First-principles data

| formula | space group | functional | result |
|---|---|---|---|
| MgZnSe2 | R3m | r²SCAN+rVV10 | shortest Zn–Se bond length 2.44 Å; shortest Mg–Se bond length 2.53 Å |
| FrGdTe2 | R-3m | r²SCAN+rVV10 | shortest Gd–Te bond length 3.13 Å; shortest Fr–Te bond length 3.85 Å |
| V5AlC2 | Immm | DFT-r2SCAN | shortest V–C bond length 2.08 Å; shortest V–Al bond length 2.67 Å |
| MgCuGe | P4/nmm | DFT-r2SCAN | shortest Cu–Ge bond length 2.49 Å; shortest Mg–Ge bond length 2.73 Å |
| RhZr10Sb5 | I422 | DFT-r2SCAN | shortest Rh–Sb bond length 2.79 Å; closest Zr–Zr contact distance 2.79 Å; shortest Zr–Rh bond length 2.91 Å; shortest Zr–Sb bond length 2.93 Å |
| Zn5Pd2Ni | I4/mmm | DFT-r2SCAN | shortest Ni–Zn bond length 2.55 Å; closest Zn–Zn contact distance 2.55 Å; shortest Pd–Zn bond length 2.62 Å |
| Y2GeAs | Cmcm | DFT-r2SCAN | closest Ge–Ge contact distance 2.78 Å; shortest Y–As bond length 2.78 Å |
| La3CoSn2 | Pnma | DFT-r2SCAN | shortest Co–Sn bond length 2.71 Å; shortest La–Co bond length 3.06 Å |
| Zr3MgN | C2/m | DFT-r2SCAN | shortest Zr–N bond length 2.19 Å; closest Mg–Mg contact distance 2.87 Å |
| Ca(ClO4)2·4H2O | P-1 | r²SCAN+rVV10 | shortest H–O bond length 0.96 Å; shortest Cl–O bond length 1.43 Å; shortest Ca–O bond length 2.32 Å |
| InAg2Ba8 | C2/m | DFT-r2SCAN | shortest Ba–Ag bond length 3.35 Å; shortest Ba–In bond length 3.76 Å |
| Be2SnSiP4 | I-4 | DFT-r2SCAN | shortest Be–P bond length 2.17 Å; shortest Si–P bond length 2.27 Å; shortest Sn–P bond length 2.49 Å |
| Cl5F | Cm | r²SCAN+rVV10 | shortest Cl–F bond length 1.68 Å; closest Cl–Cl contact distance 2.00 Å |
| InZnCoZr | F-43m | DFT-r2SCAN | shortest Co–In bond length 2.78 Å; shortest Zr–Co bond length 2.78 Å; shortest Zr–Zn bond length 2.78 Å |
| Ag3IrF6 | P21/c | DFT-r2SCAN | shortest Ir–F bond length 2.02 Å; shortest Ag–F bond length 2.40 Å |
| CrFeSi | Cmmm | DFT-r2SCAN | closest Cr–Cr contact distance 2.39 Å; shortest Fe–Si bond length 2.39 Å |
| La2CaTe4 | I-42d | r²SCAN+rVV10 | shortest Ca–Te bond length 3.19 Å; shortest La–Te bond length 3.23 Å |
| PtPd12Mg3 | P4/mmm | DFT-r2SCAN | shortest Mg–Pd bond length 2.76 Å; closest Pd–Pd contact distance 2.76 Å; shortest Pd–Pt bond length 2.76 Å |
| Rb3NaAg2As2 | Pm | r²SCAN+rVV10 | shortest Ag–As bond length 2.53 Å; shortest Na–As bond length 3.12 Å; shortest Rb–As bond length 3.39 Å; shortest Rb–Na bond length 3.49 Å |
| WNbTa | Cmcm | DFT-r2SCAN | shortest Nb–W bond length 2.78 Å; shortest Ta–W bond length 2.78 Å |
| Tl3CsTe2 | Immm | r²SCAN+rVV10 | closest Tl–Tl contact distance 3.14 Å; shortest Tl–Te bond length 3.17 Å; shortest Cs–Te bond length 3.89 Å |
| ScCeI6 | P-31m | r²SCAN+rVV10 | shortest Sc–I bond length 2.90 Å; shortest Ce–I bond length 3.14 Å |
| Zn2AuCu | I-4m2 | DFT-r2SCAN | shortest Au–Zn bond length 2.65 Å; shortest Cu–Zn bond length 2.65 Å |
| CeBaTl2Cl8 | Pmmm | r²SCAN+rVV10 | shortest Ce–Cl bond length 2.72 Å; shortest Ba–Cl bond length 3.08 Å; shortest Tl–Cl bond length 3.08 Å |
| Al5CuPdSr | Imm2 | DFT-r2SCAN | shortest Cu–Al bond length 2.35 Å; shortest Pd–Al bond length 2.40 Å; shortest Sr–Cu bond length 3.23 Å |
| BiSn3Y8Te4 | R-3m | r²SCAN+rVV10 | shortest Y–Sn bond length 3.03 Å; shortest Y–Bi bond length 3.09 Å; shortest Y–Te bond length 3.13 Å |
| Sr3Mg | P4/mmm | DFT-r2SCAN | shortest Sr–Mg bond length 3.64 Å; closest Sr–Sr contact distance 4.13 Å |
| InPt5Ni2La2 | P4/mbm | DFT-r2SCAN | shortest Ni–Pt bond length 2.59 Å; shortest La–Ni bond length 2.69 Å; shortest Pt–In bond length 2.91 Å |
| TlGeON | Pca21 | r²SCAN+rVV10 | shortest Ge–O bond length 1.73 Å; shortest Ge–N bond length 1.85 Å; shortest Tl–O bond length 2.54 Å |
| Cd2ScNbO6 | P21/c | DFT-r2SCAN | shortest Nb–O bond length 1.99 Å; shortest Sc–O bond length 2.09 Å; shortest Cd–O bond length 2.26 Å |
| NiYSi | P-6m2 | DFT-r2SCAN | shortest Ni–Si bond length 2.27 Å; shortest Y–Ni bond length 3.05 Å |
| Cu3Se2O6F2 | C2/m | r²SCAN+U+rVV10 | shortest Se–O bond length 1.67 Å; shortest Cu–F bond length 1.86 Å; shortest Cu–O bond length 1.95 Å |